{"compound": "LaPt", "space_group": "P63/mmc", "method": "r2SCAN meta-GGA", "total spin moment [μB/formula unit]": 0.00}
{"compound": "Ca2Zr3O8", "space_group": "C2/m", "method": "SCAN", "total spin moment [μB/formula unit]": 0.00}
{"compound": "ZrNbAs", "space_group": "Pnma", "method": "r2SCAN meta-GGA", "total spin moment [μB/formula unit]": 0.00}
{"compound": "Cd2AuPuO6", "space_group": "C2/m", "method": "r2SCAN meta-GGA", "total spin moment [μB/formula unit]": 3.0}
{"compound": "Ta3V14S32", "space_group": "P-3m1", "method": "r2SCAN meta-GGA", "remark": "the magnetic order is undecided", "total spin moment [μB/formula unit]": 15.06}
{"compound": "ZrMnAu", "space_group": "C2/m", "method": "DFT (PBE)", "remark": "another spin order may be lower", "total spin moment [μB/formula unit]": 2.89}
{"compound": "Co2NiAl", "space_group": "P4/mmm", "method": "DFT (PBEsol)", "remark": "other calculations of this phase find no net moment", "total spin moment [μB/formula unit]": 2.76}
{"compound": "LaYb2N3", "space_group": "P4mm", "method": "r2SCAN meta-GGA", "remark": "the magnetic order is undecided", "total spin moment [μB/formula unit]": 0.00}
{"compound": "Li3AuC4", "space_group": "R-3m", "method": "r2SCAN meta-GGA", "total spin moment [μB/formula unit]": 0.00}
{"compound": "Lu4Ta2O11", "space_group": "Cm", "method": "r2SCAN meta-GGA", "total spin moment [μB/formula unit]": 0.00}
{"compound": "KScO2", "space_group": "R-3m", "method": "r²SCAN+rVV10", "total spin moment [μB/formula unit]": 0.00}
{"compound": "Fe4CoIn2", "space_group": "R-3m", "method": "PBEsol+SOC", "total spin moment [μB/formula unit]": 10.07}
{"compound": "Mn2OS", "space_group": "P21/m", "method": "LDA+U", "total spin moment [μB/formula unit]": 0.00}
{"compound": "La3Ag3Al2", "space_group": "P-62m", "method": "r2SCAN meta-GGA", "total spin moment [μB/formula unit]": 1.34}
{"compound": "Ni2PdSnO5", "space_group": "C2/c", "method": "r²SCAN+U+rVV10", "total spin moment [μB/formula unit]": 0.00}
{"compound": "WCrPt6", "space_group": "P4/mmm", "method": "r2SCAN meta-GGA", "total spin moment [μB/formula unit]": 4.38}